compound	symmetry	case	method	remark	result
PbSrBa	Pnma, #62	-	r²SCAN	-	compression modulus 24 GPa
K2Mn3H4P4O12	R-3m, #166	-	HSE	-	calculated band gap 5.85 eV
CuVNb6	I4/mmm, #139	-	r²SCAN	-	Nb–Cu nearest-neighbor distance 2.77 angstrom; Nb–V nearest-neighbor distance 2.77 angstrom; dNN(Nb–Nb) 2.79 angstrom
Lu5Si3C	P63/mcm, #193	-	r²SCAN	-	Vzz at the Si nucleus 3.80 ×10²¹ V/m²; electric field gradient asymmetry η at the silicon nucleus 0.26; Vzz at the C nucleus -0.90 ×10²¹ V/m²; electric field gradient asymmetry η at the carbon nucleus 0.00
Sn2SeTe	Pmmn	-	HSE	-	DOS near EF (about ±0.2 eV) 0.092 states/eV per atom
HfAgZn11	C2/m	-	r²SCAN	-	lightness in the CIE L*a*b* color space 81; redness (a*) 1; yellowness (b*) -2; chroma (C*ab) 2
CoAl(110)/AlF3(11−20) interface	-	-	r2SCAN+rVV10	this method failed a lab check: a work of adhesion's change between two substrates	interfacial work of separation 0.35 J/m2; adhesion work (no more than twice the surface energy of the metal) 0.35 J/m2; wetting angle 150 degrees
BiCa2Sb2	Immm, #71	biaxial ε∥ = -2.4%, (100) plane	rev-vdW-DF2	-	volume per atom 30.3 A^3/atom
Sn2AgMgBa	I-4m2, #119	-	r²SCAN	-	dip position in the reflection spectrum 420 nm; R at the reflectance dip 43 %
Ca3Al2O6	I4/mmm	electrons	HSE06+SOC	-	Seebeck coefficient (1e+18 cm⁻³ doping, 900 K) -636 μV K⁻¹; Seebeck coefficient (1e+19 cm⁻³ doping, 900 K) -439 μV K⁻¹; Seebeck coefficient (1e+20 cm⁻³ doping, 900 K) -255 μV K⁻¹; Seebeck coefficient (1e+21 cm⁻³ doping, 900 K) -107 μV K⁻¹
ordered ZnIn0.5Ga4.5	P6/mmm, #191	-	r²SCAN	-	In NQCC (absolute value) 45.0 MHz; max. NQR freq. (In) 7.50 MHz
Al22CuFe11	P4mm, #99	-	r²SCAN	-	compression modulus 126 GPa
AlGa2RhSc4	R-3m, #166	-	r²SCAN	-	density of states at the Fermi level 0.40 per eV per atom
NiAs-type magnesium telluride	-	+1.5% [1-100]/[11-20] shear strain	DFT-LDA	-	lowest zone-center optical phonon frequency (negative if imaginary) 95.53 cm^-1; mean high-frequency relative permittivity 9.110; directionally averaged long-wavelength refractive index 3.018
ZnNiCo2N	P4/mmm, #123	-	r²SCAN	-	Co–N nearest-neighbor distance 1.86 angstrom; Ni–N nearest-neighbor distance 1.87 angstrom; Ni–Zn nearest-neighbor distance 2.64 angstrom
C10H6N2O2	P-1, #2	-	r2SCAN+rVV10	-	energy above the ground-state hull 382 meV atom⁻¹; cohesive energy of the solid 5.34 eV per atom; mass density 1.49 g/cm^3
SnLa2SrO6	P21/c, #14	(001)-oriented surface, 9.0-Å-thick slab	r2SCAN+D3(BJ)	-	surface energy per unit area 1.05 J/m2
TiBa2OF6	Cc, #9	(010)-oriented surface, F-terminated, with BaF beneath, from the bulk band edges	HSE	-	surface electron affinity (EA) 2.72 eV
CrW3	Cmmm, #65	-	GGA-PBEsol	-	lowest zone-center optical phonon frequency (negative if imaginary) 97.46 cm^-1
In4Zr3Sc	P4/mmm, #123	-	r²SCAN	-	Zr–In nearest-neighbor distance 3.13 angstrom; Sc–In nearest-neighbor distance 3.14 angstrom
Rb2O2H2SeCl4	Cmc21	-	r²SCAN	-	shear modulus of elasticity 8.3 GPa; elastic modulus 21.0 GPa; Poisson's ratio 0.27; mass density 2.94 g/cm^3; K 15.3 GPa; A^U 0.32
CaMg(AsO4)F	C2/c	Mg vacancy	r2SCAN with HSE06 band edges	-	(-/2-) charge transition level above the VBM 2.42 eV; (-/2-) charge transition level below the CBM 3.89 eV
Ga0.625In0.375As/In0.0625Al0.9375As0.625Sb0.375 (substrate: InP(001))	-	-	HSE06+SOC	-	conduction band offset of In0.0625Al0.9375As0.625Sb0.375 with respect to Ga0.625In0.375As 0.831 eV; valence band offset of Ga0.625In0.375As with respect to In0.0625Al0.9375As0.625Sb0.375 0.120 eV; calculated energy gap of Ga0.625In0.375As 0.602 eV; calculated energy gap of In0.0625Al0.9375As0.625Sb0.375 1.553 eV
Zn6S3Se2Te	P3m1	-	r2SCAN+rVV10	-	formation energy per atom -0.83 eV per atom